DFT results

Calculations on Mg4SnSb [P4/mmm, no. 123] with PET-OMat-S (machine-learned potential) yield a unit cell volume of 162.8 Å³ and a number of atoms in the cell of 6.

With PET-MAD-S 1.6 (machine-learned potential), we obtain for 2H-AgCoO2 [P63/mmc] a unit cell volume (Z = 2) of 86.71 Å³.

With SevenNet-l3i5 (machine-learned potential), we obtain for Sc2AlInN4 [Cmmm] a unit cell volume (16 atoms) of 178.4 Å³ and a volume per atom of 11.15 Å³.

With r2SCAN+rVV10, we obtain for Ca16Si3Sb2Te7 [Pm, no. 6] a unit cell volume (Z = 1) of 875.3 Å³ and a volume per atom of 31.26 Å³.

With MACE-MPA-0 (machine-learned potential), we obtain for AgInHfS3 [Cmcm, no. 63] a unit cell volume (Z = 4) of 569.8 Å³ and a volume per atom of 23.74 Å³.

Calculations on KCuZnP4 [F222, no. 22] with HSE06 hybrid DFT yield a unit cell volume of 1084 Å³, a number of atoms in the cell of 56 and a volume per atom of 19.35 Å³.

Calculations on Nb2PtPd3 [Pmm2] with SCAN+rVV10 yield a unit cell volume of 91.97 Å³, a number of formula units Z of 1 and a volume per atom of 15.33 Å³.

With r2SCAN+rVV10, we obtain for C3H6NO5PZn [P21/c] a unit cell volume (Z = 4) of 657.6 Å³.

With MEAM (force field), we obtain for Co5Cu [P-62m, no. 189] a unit cell volume of 67.74 Å³, a number of formula units Z of 1 and a volume per atom of 11.29 Å³.

Calculations on GaSiTe [R-3m, no. 166] with HSE06+D3 yield a unit cell volume (hexagonal axes) of 456.8 Å³ and a number of formula units Z of 6.

Calculations on Li4CrCl6F [F-43m, no. 216] with r2SCAN+U yield a unit cell volume (48 atoms) of 1018 Å³ and a volume per atom of 21.20 Å³.

Calculations on VIr3 [Pm-3m, no. 221] with DFT (PBEsol) yield a unit cell volume of 54.62 Å³, a number of formula units Z of 1 and a volume per atom of 13.66 Å³.